Calculated properties

According to r2SCAN+rVV10, GaGeSb [R-3m] has a unit cell volume (hexagonal axes) of 478.4 Å³, a number of formula units Z of 6 and a volume per atom of 26.58 Å³. According to GGA-PBEsol, Ir3PdSiGe3 [Pm] has a unit cell volume of 121.6 Å³, a number of formula units Z of 1 and a volume per atom of 15.20 Å³. According to GGA-PBEsol, SbNO [I212121] has a unit cell volume of 238.8 Å³ and a number of atoms in the cell of 12. At the PET-OMAD-S (machine-learned potential) level, Ti2CN [P4/mmm] shows a unit cell volume of 38.20 Å³, a number of atoms in the cell of 4 and a volume per atom of 9.549 Å³. At the r2SCAN+rVV10 level, SnP2Se3S3 [R3] shows a unit-cell volume (hexagonal axes) of 661.2 Å³, a number of atoms in the cell of 27 and a volume per atom of 24.49 Å³. According to PET-OMAD-S (machine-learned potential), Bi3Sn2Pd3Au7 [P3m1] has a volume of the conventional unit cell of 318.5 Å³ and a number of atoms in the cell of 15. At the r²SCAN level, Au2PdNb [P4/mmm] shows a cell volume (Z = 1) of 66.84 Å³. At the MACE-MPA-0 (machine-learned potential) level, AlGa3N3As [Pm] shows a volume of the unit cell of 111.4 Å³ and a number of atoms in the cell of 8. According to GGA-PBEsol, Pt4CuGa [C2/m] has a unit cell volume of 170.0 Å³ and a number of atoms in the cell of 12. According to AM05, L21 GaMnRu2 has a unit cell volume (16 atoms) of 205.9 Å³ and a volume per atom of 12.87 Å³. At the rVV10 level, CoGe2 [I4/mcm] shows a volume of the unit cell (12 atoms) of 175.2 Å³. According to MACE-MPA-0 (machine-learned potential), HgZn6Se3Te4 [R3m] has a unit cell volume (hexagonal axes) of 1183 Å³ and a number of formula units Z of 3. According to r²SCAN, Au9MnNb2 [P4/mmm] (remark: doubtful) has a unit cell volume of 213.1 Å³ and a number of atoms in the cell of 12. According to r²SCAN, Ta2Cd3O8 [C2/c] has a cell volume V of 719.2 Å³ and a number of formula units Z of 4. According to PET-MAD-S 1.6 (machine-learned potential), SnIn2S [R-3m] has a unit cell volume (hexagonal axes) of 303.5 Å³ and a number of atoms in the cell of 12. At the r2SCAN+D4 level, NbBr3 [Pmmn] shows a unit cell volume of 477.4 Å³ and a number of atoms in the cell of 16. According to SevenNet-l3i5 (machine-learned potential), U3O8 [P-31m] has a unit cell volume of 151.9 Å³ and a number of formula units Z of 1. At the GGA-PBE level, Ru2Ta [Fd-3m] shows a unit-cell volume (Z = 8) of 373.6 Å³ and a volume per atom of 15.57 Å³. According to r2SCAN+U, Hf2NiSrO6 [P212121] has a volume of the conventional unit cell (Z = 8) of 1024 Å³ and a volume per atom of 12.80 Å³. According to GGA-PBEsol, Pd2La3Ge2 [Immm] has a unit cell volume of 342.2 Å³, a number of formula units Z of 2 and a volume per atom of 24.44 Å³. According to HSEsol, Ge5SeS4 [C2/m] has a unit cell volume of 390.8 Å³ and a number of atoms in the cell of 20. At the optB88-vdW level, AlScYN3 [P3m1] shows a unit-cell volume (Z = 1) of 68.88 Å³. According to r²SCAN, Ca3Si2O7 [P21/c] has a cell volume (Z = 4) of 642.2 Å³ and a volume per atom of 13.38 Å³. At the RPBE level, AlScN2 [I41/amd] shows a cell volume V of 164.8 Å³ and a number of formula units Z of 4. At the rev-vdW-DF2 level, In2BiSbTe6 [Pm] shows a conventional cell volume of 325.2 Å³, a number of atoms in the cell of 10 and a volume per atom of 32.52 Å³. At the r²SCAN level, Al2NaAgTe4 [I-4] shows a unit cell volume (16 atoms) of 518.0 Å³ and a volume per atom of 32.38 Å³. At the r2SCAN+rVV10 level, La2RbO2 [I4/mmm] shows a conventional cell volume of 363.3 Å³ and a number of formula units Z of 2. At the GGA-PBEsol level, NbTaSr4Li6N8 [C2] shows a volume of the unit cell of 559.5 Å³ and a number of formula units Z of 2. At the r2SCAN+rVV10 level, Ti2ThO6 [P-31m] shows a unit cell volume (Z = 1) of 112.1 Å³. At the vdW-DF2 level, Heusler InAu2Zr shows a unit cell volume (16 atoms) of 349.0 Å³ and a volume per atom of 21.81 Å³. According to r2SCAN+U, MnCsO4 [Pnma] has a volume of the unit cell (24 atoms) of 459.4 Å³. At the PET-OMat-S (machine-learned potential) level, RuHfN [Pm] shows a unit cell volume of 160.4 Å³ and a number of atoms in the cell of 12.